Simulation summary

When rhombohedral KAlC2O6 (R-3) is calculated with PBEsol, the energy of formation is -2.02 eV per atom.